Simulation summary

Co₂PtAl₃ in P4/mmm | DFT (LDA) | conventional cell volume: 71.91 Å³ | number of atoms in the cell: 6
Ni₇Ge in Fm3̄m | DFT-HSE06 (remark: doubtful) | conventional cell volume: 359.3 Å³ | number of atoms in the cell: 32
Sr2PbF8 in Cm | DFT-r2SCAN | conventional cell volume: 300.1 Å³ | number of atoms in the cell: 22
Pd₄Te₃Se₅ in P3m1 | r2SCAN+SOC | conventional cell volume: 264.3 Å³ | number of formula units Z: 1
Ra2DyBiO6 in Fm-3m | r2SCAN+rVV10 | conventional cell volume (40 atoms): 648.8 Å³ | volume per atom: 16.22 Å³
CoAl₄Cu₃ in P3m1 | PET-OMat-S (machine-learned potential) | conventional cell volume (Z = 1): 107.4 Å³
Zn₄SeTe₃ in P3m1 | DFT-HSE06 | conventional cell volume: 220.4 Å³ | number of formula units Z: 1
ordered Sr₁.₇₅Ca₀.₂₅P in R3m | DFT-PBEsol | conventional cell volume (hexagonal axes, 36 atoms): 1433 Å³